Computed values

When Hf2Au in I4/mmm is calculated with r2SCAN meta-GGA, the cell volume V (6 atoms) is 121.8 Å³.
We ran r2SCAN+rVV10 on PbS in Cmcm and found that its unit cell volume is 207.1 Å³ and its number of formula units Z is 4.
We ran DFT (PBEsol) on GaAlN2 in P3m1 and found that its unit cell volume is 43.72 Å³ and its number of atoms in the cell is 4.
When CsCl-type ZrCo is calculated with PET-OMATPES (a learned potential that was trained on r2SCAN), at its own relaxed structure and not DFT's, the cell volume V is 33.02 Å³ and the number of atoms in the cell is 2.
We ran r2SCAN+rVV10 on RbLi2Br3 in Cmc21 and found that its unit-cell volume (24 atoms) is 728.6 Å³.
When stannite Ag2CdSnSe4 is calculated with HSE06 hybrid DFT, the conventional cell volume (16 atoms) is 451.8 Å³.
When PtZn2 in P-3m1 is calculated with CHGNet 0.3.0 (machine-learned potential), the unit cell volume is 45.82 Å³ and the number of formula units Z is 1.
When Cu4Mg2TiSnS2Te6 in Cm is calculated with PET-OMat-S (machine-learned potential), the unit cell volume is 870.9 Å³, the number of formula units Z is 2 and the volume per atom is 27.22 Å³.